Computed values

r²SCAN+rVV10 gives Ag2PdCl5 in Cmcm an electronic DOS at the Fermi energy of 0.087 per eV per atom.
r2SCAN gives SrPtAuIn in R3m, rhombohedral a bare Drude plasma energy of 5.70 eV, a minimum unscreened plasma energy over polarizations of 3.34 eV, a lowest plasmon frequency of 10.15 eV, a negative of the ratio of the real to the imaginary part of the permittivity at 633 nm of 1.1, an αs (opaque sample) of 36 % and a visible light transmission (VLT) through a 10 nm film of 51 %.
HSE06 + spin-orbit coupling gives hole transport in Na₂ZnV₂O₇ in P4̄2₁m, tetragonal a maximum S²σ/τ at 300 K of 8.1 ×10¹⁰ W/(m K² s), a maximum S²σ/τ at 600 K of 15 ×10¹⁰ W/(m K² s) and a maximum S²σ/τ at 900 K of 19 ×10¹⁰ W/(m K² s).
r2SCAN predicts that Cu₃Ti₂Ta₂O₁₂(001) in C2/m, monoclinic (top layer 2 O, then Cu₂Ti₂O₂, from the bulk band edges) has a surface ionization potential (IP) of 6.57 eV.
r²SCAN+rVV10 gives Rb₂KHg₂Cl₇ in I4/mmm, tetragonal a convex hull distance ΔE_hull of 47 meV/atom, an energy of cohesion of 2.67 eV atom⁻¹, a crystallographic density Dx of 3.95 g/cc and a heat of formation with spin-orbit effects included of -1.558 eV atom⁻¹.
HSE06 predicts that a Mg atom occupying an In lattice site in AgIn₃P₂Te₂ in P4̄m2, tetragonal (Wyck. 1d, x/a = 0, y/b = 0, z/c = 0.5) has an acceptor ionization energy (0/−1) of 0.05 eV and a (0/−1) charge transition level below the CBM of 0.68 eV.
r²SCAN + spin-orbit coupling predicts that C₁₆H₁₄N₂O₅ in P1̄, triclinic has a valence-band spin-splitting energy of 0.00 meV, a linear-in-k valence-band spin-splitting parameter of 0.00 eV Å, a CB spin splitting of 0.00 meV and a k-linear conduction-band spin-splitting coefficient of 0.00 eV Å.
r2SCAN predicts that Bi₁₄WO₂₄ in P1, triclinic (remark: signs depend on the cell's orientation) has a second-order nonlinear coefficient d22 of -0.39 pm/V, a second-order nonlinear coefficient d11 of 0.30 pm/V, a second-order nonlinear coefficient d14 of -0.08 pm/V and a second-order nonlinear coefficient d23 of -0.03 pm/V.
r²SCAN+rVV10 predicts that PbCdI₄ in C2/m, monoclinic has a convex hull distance ΔE_hull of 16 meV/atom, an energy of cohesion of 2.41 eV atom⁻¹, a crystallographic density Dx of 5.82 g/cc and a heat of formation with spin-orbit effects included of -0.655 eV atom⁻¹.
r2SCAN gives CuAgAu2 in P4/mmm an energy below which phonons contribute half of the electrical resistivity at 77 K of 9.3 meV.
r2SCAN predicts that La₄Ag₃Zn in Pmm2, orthorhombic has a mean atomic volume of 28.4 Å^3/atom.
r²SCAN + spin-orbit coupling predicts that Cs₂GeTe₄ in Pnma, orthorhombic has a r2SCAN band gap with spin-orbit coupling of 0.61 eV.
r2SCAN predicts that the 119Sn Mössbauer spectrum of Y5AuSn3 in P63/mcm has a chemical isomer shift of tin relative to SnO₂ or CaSnO₃ of 1.80 mm/s, a Sn Mössbauer ΔEQ of -0.84 mm/s and a Sn-site Vzz of 10.1 ×10²¹ V/m².
r²SCAN+rVV10 gives C₁₅H₁₄O₂ in P1̄, triclinic a mean Bader effective charge QB of C of 0.11 e, a mean Bader effective charge QB of H of 0.05 e and a mean Bader effective charge QB of O of -1.21 e.
r2SCAN gives Y4Ni3Zn in Pmm2 a Ni–Zn nearest-neighbor distance of 2.57 Å, a closest Ni–Ni contact distance of 2.58 Å and an Y–Ni nearest-neighbor distance of 2.79 Å.
r2SCAN predicts that La₃Mg₅ in Cmmm, orthorhombic has an elastic tensor component C44 of 10.7 GPa, an elastic tensor component C55 of 36.3 GPa and an elastic tensor component C66 of 32.3 GPa.
r2SCAN gives Rb₂NpIr₃O₁₂ in R3̄m, rhombohedral a plasma energy ħω_p of 1.75 eV, a r.m.s. Fermi speed of 2.64 ×10⁵ m/s, a resistivity–mean free path product (ρλ) of 48.4 ×10⁻¹⁶ Ω m², a smallest intraband plasma frequency of 0.66 eV, a highest plasma frequency ωp in any direction of 2.09 eV and an electrical resistivity times electron mean free path (ρ·λ) for transport along the best axis of 35.3 ×10⁻¹⁶ Ω m².
r2SCAN gives ScHf₃Fe₈ in R3m, rhombohedral a magnitude of ms(Sc) with SOC of 0.61 Bohr magnetons, a magnitude of ms(Hf) with SOC of 0.62 Bohr magnetons, a magnitude of ms(Fe) with SOC of 2.47 Bohr magnetons and a spin contribution to the total magnetic moment with SOC of 14.47 μB per formula unit.
HSE06 predicts that NbAsO5 in P-1 has a magnetic moment of 0.00 μB per atom.
r²SCAN+rVV10 gives InSbO₃ in R3̄, rhombohedral an exfoliation energy normalised by in-plane area of 19.32 meV Å⁻².
PBEsol predicts that CaGeO3 wollastonite in P-1 (+1.6% biaxial strain in the (001) plane) (remark: doubtful) has a directionally averaged hole effective mass (harmonic mean) of 5.071 m₀.
r2SCAN predicts that MnRhAs in P-62m has an orbital-resolved DOS at EF for Mn 3d (eV⁻¹ per Mn atom) of 0.43, an orbital-resolved DOS at EF for Rh 4d (eV⁻¹ per Rh atom) of 0.67, an orbital-resolved DOS at EF for As 4s (eV⁻¹ per As atom) of 0.037 and an orbital-resolved DOS at EF for As 4p (eV⁻¹ per As atom) of 0.38.
PBEsol predicts that a neutral Ti-on-Mo antisite (next to 8 Mo) in Ti₂VMo₅ in I4/mmm, tetragonal (periodic cell with 32 atoms) has an average DOS within approximately ±0.4 eV of the Fermi level of 1.097 states/eV per atom.
r2SCAN predicts that YMg₇Ag₅ in Imm2, orthorhombic has a closest Ag–Ag contact distance of 2.77 Å, a Mg–Ag nearest-neighbor distance of 2.79 Å and an Y–Mg nearest-neighbor distance of 3.24 Å.